DFT results

compound, symmetry, functional, result
CsBa2Bi2O7, I4mm, DFT-r2SCAN, current spin polarisation (positive for majority spin) 0.00 %; minimum plasma frequency over all directions 0.04 eV; highest Drude plasma frequency along any direction 2.94 eV; resistivity–mean free path product 64.8 10⁻¹⁶ Ω m²; resistivity–mean free path product along the most favorable axis 43.2 10⁻¹⁶ Ω m²; √⟨v_F²⟩ 5.80 10⁵ m/s
ThIr, Cmcm, DFT-r2SCAN, current spin polarisation (positive for majority spin) 0.00 %; minimum plasma frequency over all directions 4.96 eV; highest Drude plasma frequency along any direction 6.27 eV; resistivity–mean free path product 11.3 10⁻¹⁶ Ω m²; resistivity–mean free path product along the most favorable axis 9.3 10⁻¹⁶ Ω m²; (ρλ)_max (worst axis) 14.3 10⁻¹⁶ Ω m²
MoIn4, Im-3m, r²SCAN+rVV10, current spin polarisation (positive for majority spin) 0.00 %; √⟨v_F²⟩ 4.47 10⁵ m/s; minimum plasma frequency over all directions 1.21 eV; resistivity–mean free path product 161.9 10⁻¹⁶ Ω m²; resistivity–mean free path product along the most favorable axis 161.9 10⁻¹⁶ Ω m²; (ρλ)_max (worst axis) 161.9 10⁻¹⁶ Ω m²
Y4PtZn, F-43m, DFT-r2SCAN, current spin polarisation (positive for majority spin) 0.00 %; minimum plasma frequency over all directions 1.51 eV; highest Drude plasma frequency along any direction 1.51 eV; resistivity–mean free path product 40.6 10⁻¹⁶ Ω m²; resistivity–mean free path product along the most favorable axis 40.6 10⁻¹⁶ Ω m²; (ρλ)_max (worst axis) 40.6 10⁻¹⁶ Ω m²